Simulation summary

formula & space group & theory & result \\
\hline
Li$_2$PbSe$_3$ & Imm2 & LAK & volume of the unit cell 328.7 Å³; number of atoms in the cell 12; volume per atom 27.39 Å³ \\
HfZr$_2$Pt$_3$Sn$_3$ & Amm2 & BEEF-vdW & volume of the conventional unit cell (18 atoms) 365.5 Å³ \\
BaPr$_2$Se$_3$ & P$\bar{3}$m1 & r2SCAN+rVV10 & volume of the conventional unit cell 177.4 Å³; number of formula units Z 1 \\
TiMg$_2$ & P6/mmm & GGA-PBEsol & unit cell volume (Z = 1) 59.06 Å³; volume per atom 19.69 Å³ \\
Co$_5$Rh & Pmm2 & r²SCAN & cell volume 136.2 Å³; number of formula units Z 2 \\
VCrC2 & R-3m & r²SCAN & unit cell volume (hexagonal axes) 106.6 Å³; number of formula units Z 3; volume per atom 8.880 Å³ \\
Cu$_2$CaGeSe$_4$ & I$\bar{4}$2m & LDA & volume of the conventional unit cell 368.5 Å³; number of atoms in the cell 16 \\
Li$_5$Ni$_2$Fe$_5$O$_{12}$ & P2/m & r2SCAN+U & unit cell volume 218.9 Å³; number of atoms in the cell 24; volume per atom 9.120 Å³ \\
BaMg$_4$Ag$_2$Au & R$\bar{3}$m & r²SCAN & unit-cell volume (hexagonal axes) 588.5 Å³; number of atoms in the cell 24; volume per atom 24.52 Å³ \\
HfWGa & Pmmn & r²SCAN & volume of the conventional unit cell 104.6 Å³; number of formula units Z 2 \\
Pt$_2$PbSi & Pmc2$_1$ & GGA-PBE & unit cell volume (Z = 2) 164.6 Å³; volume per atom 20.58 Å³ \\
NiSn$_2$Pb$_2$ & Immm & HSE & volume of the conventional unit cell 255.5 Å³; number of atoms in the cell 10 \\
K2ZrO3 & Pnma & r²SCAN & cell volume V 427.4 Å³; number of formula units Z 4; volume per atom 17.81 Å³ \\
TiMoRuPt & Pmmm & GGA-PBEsol & cell volume V (4 atoms) 58.40 Å³ \\
C$_8$H$_6$Cl$_4$CuN$_4$ & P2$_1$/c & r2SCAN+rVV10 & unit-cell volume (46 atoms) 564.9 Å³ \\
RhGa$_3$ & Cmcm & r²SCAN & cell volume V 249.0 Å³; number of atoms in the cell 16 \\
In5PAs4 & R3m & GGA-PBEsol & cell volume V (hexagonal axes, 30 atoms) 830.3 Å³; volume per atom 27.68 Å³ \\
Ba$_2$HfReO$_6$ & P4/mmm & r²SCAN & volume of the unit cell (Z = 2) 277.8 Å³ \\
Rb2Au2SeS & Amm2 & optB88-vdW & cell volume 376.4 Å³; number of atoms in the cell 12 \\
SrCuBiF & P4/nmm & HSE & unit-cell volume (Z = 2) 176.0 Å³ \\
InSiSe$_3$ & R$\bar{3}$ & HSE06+D3 & conventional cell volume (hexagonal axes, 30 atoms) 706.5 Å³ \\
NaInS$_2$ & R$\bar{3}$m & LAK & cell volume (hexagonal axes, Z = 3) 255.2 Å³ \\
BaGe$_3$O$_4$ & P$\bar{6}$2c & WC & volume of the conventional unit cell (16 atoms) 265.9 Å³; volume per atom 16.62 Å³ \\
MoTe$_7$S$_4$O$_{27}$F & P1 & r2SCAN+rVV10 & volume of the conventional unit cell 575.6 Å³; number of atoms in the cell 40 \\
K$_3$HfZr$_2$Te$_6$ & Cm & HSE & unit-cell volume 747.9 Å³; number of formula units Z 2 \\
Au$_4$Cd$_2$Sn$_3$BiSb$_2$ & I$\bar{4}$2m & r2SCAN+SOC & volume of the unit cell (24 atoms) 602.1 Å³ \\
Cr4Ru & I4/m & r²SCAN & conventional cell volume 117.7 Å³; number of formula units Z 2; volume per atom 11.77 Å³ \\
Al$_5$P$_3$N$_2$ & R3m & GGA-PBE & volume of the unit cell (hexagonal axes, 30 atoms) 493.8 Å³ \\
Cs$_4$CrTe$_4$ & I$\bar{4}$2m & LDA & unit cell volume (Z = 2) 783.4 Å³ \\
MgNi2 & P63/mmc & r²SCAN & conventional cell volume 154.0 Å³; number of formula units Z 4 \\
SnTe$_2$ (tin ditelluride) & I4/mcm & r²SCAN & unit-cell volume 383.4 Å³; number of formula units Z 4 \\
CaAg$_2$ & Imma & HSE & volume of the unit cell (Z = 4) 287.0 Å³; volume per atom 23.92 Å³ \\